First-principles data

At the PBEsol level, Li4BaAs2 (R-3m) shows a cell volume V (hexagonal axes, Z = 3) of 421.5 Å³.
According to optB88-vdW, 1T-S$_2$Ta has a unit-cell volume of 58.85 Å³, a number of formula units Z of 1 and a volume per atom of 19.62 Å³.
At the PET-OMat-S (machine-learned potential) level, CoFeMn$_5$Pt (Pmm2) shows a unit cell volume of 95.37 Å³ and a number of formula units Z of 1.
According to r2SCAN+rVV10, ZrAs2Se5 (P-1) has a unit cell volume (Z = 8) of 1741 Å³.
According to r2SCAN+rVV10, La$_3$NiPt$_2$Sn$_2$Zn (Amm2) has a unit cell volume of 401.4 Å³ and a number of formula units Z of 2.
At the PBEsol level, Rh$_{12}$TiV$_3$ (Im-3m) shows a unit cell volume of 430.8 Å³, a number of atoms in the cell of 32 and a volume per atom of 13.46 Å³.
At the r2SCAN+D3(BJ)-ATM level, InPd$_3$ (Pm-3m) shows a conventional cell volume of 63.37 Å³ and a number of formula units Z of 1.
According to r2SCAN, ordered In$_{0.5}$Al$_{0.5}$BO$_3$ (R-3) has a cell volume V (hexagonal axes) of 273.3 Å³ and a number of atoms in the cell of 30.